Simulation summary

Calculations on ordered Sn0.5Si1.5GeC (Fmm2) with GGA-PBEsol yield a volume of the conventional unit cell (32 atoms) of 521.9 Å³ and a volume per atom of 16.31 Å³. With GGA-PBEsol, we obtain for Nb2FeCo3 (P63/mmc) a volume of the conventional unit cell of 147.4 Å³, a number of formula units Z of 2 and a volume per atom of 12.28 Å³. Calculations on Sc2C (P63mc) with r2SCAN+rVV10 yield a volume of the conventional unit cell of 106.5 Å³, a number of formula units Z of 2 and a volume per atom of 17.75 Å³. With HSE, we obtain for Sn3SiO5 (P21) a volume of the conventional unit cell (Z = 2) of 293.8 Å³ and a volume per atom of 16.32 Å³. With GGA-PBEsol, we obtain for WAl4 (I4/m) a volume of the conventional unit cell of 151.1 Å³ and a number of atoms in the cell of 10. With r²SCAN, we obtain for Hf4GaGe (I422) a volume of the conventional unit cell (12 atoms) of 232.7 Å³. Calculations on MoNi2 (Cmcm) with DFT-LDA yield a volume of the conventional unit cell (Z = 4) of 139.6 Å³ and a volume per atom of 11.63 Å³. Calculations on Ti8P15 (Pm) with r²SCAN yield a volume of the conventional unit cell (Z = 1) of 334.9 Å³.